## Pb1 Pt1 [No. 194]
SevenNet-0 (machine-learned potential) results
cell volume V (4 atoms): 92.21 Å³

## As1 S2 Sb3 Se4 [No. 8]
HSE06+D3(BJ) results
cell volume V (Z = 2): 474.8 Å³

## Ta2Ru [P4/mmm]
r²SCAN results
cell volume V (6 atoms): 98.76 Å³

## Na1 S2 Y1 [No. 10]
PBEsol results
cell volume V (8 atoms): 186.0 Å³

## Cd1 Pb1 S4 Sn2 [No. 10]
LAK results
cell volume V: 205.4 Å³
number of atoms in the cell: 8
volume per atom: 25.68 Å³

## La2Sc [Cmcm]
MACE-MPA-0 (machine-learned potential) results
cell volume V: 395.6 Å³
number of atoms in the cell: 12

## Ag1 Co1 [No. 187]
EAM (force field) results
cell volume V: 28.56 Å³
number of atoms in the cell: 2

## barium [No. 229]
rSCAN results
cell volume V (2 atoms): 132.8 Å³
volume per atom: 66.38 Å³

## C6 Mn20 Ni3 [No. 160]
PBE results
cell volume V (hexagonal axes): 842.2 Å³
number of atoms in the cell: 87
volume per atom: 9.680 Å³

## B1 Ba2 C3 N3 [No. 8]
r²SCAN results
cell volume V (Z = 2): 330.1 Å³
volume per atom: 18.34 Å³

## sodium peroxide [No. 187]
OFR2 results
cell volume V: 49.49 Å³
number of atoms in the cell: 4

## C6H18I4N2Pb [No. 14]
r²SCAN+rVV10 results
cell volume V (Z = 2): 837.6 Å³

## Fe2 Pa1 Si2 [No. 139]
PBE results
cell volume V (Z = 2): 148.0 Å³

## Ba3 Sn2 Te6 [No. 167]
HSE06 results
cell volume V (hexagonal axes, 66 atoms): 2686 Å³
volume per atom: 40.70 Å³

## Zn2Cd2S3Se [Pmm2]
r²SCAN results
cell volume V (8 atoms): 185.0 Å³
volume per atom: 23.13 Å³

## K4 Pa1 Te8 Y3 [No. 166]
r²SCAN+rVV10 results
cell volume V (hexagonal axes, Z = 3): 1692 Å³
volume per atom: 35.24 Å³

## Hg3 S5 Zn2 [No. 119]
Stillinger-Weber (force field) results
cell volume V: 456.8 Å³
number of formula units Z: 2

## Ag1 Hg2 I5 [No. 1]
r²SCAN+rVV10 results
cell volume V: 308.6 Å³
number of atoms in the cell: 8

## CsNbO3 [Pm-3m]
MACE-MPA-0 (machine-learned potential) results
cell volume V (Z = 1): 73.01 Å³

## Cu1 Fe1 O3 [No. 19]
r²SCAN+U+rVV10 results
cell volume V (20 atoms): 203.0 Å³

## Ba3MgTa2O9 [P-3m1]
HSE06 results
cell volume V (Z = 1): 204.8 Å³

## Ge3 Si1 Sn2 [No. 8]
r²SCAN+SOC results
cell volume V (12 atoms): 312.9 Å³
volume per atom: 26.08 Å³

## NbWRh6 [P-3m1]
PET-OMat-S (machine-learned potential) results
cell volume V: 233.2 Å³
number of atoms in the cell: 16

## Al2 As1 In3 Sb4 [No. 160]
r²SCAN+SOC results
cell volume V (hexagonal axes): 942.8 Å³
number of formula units Z: 3
volume per atom: 31.43 Å³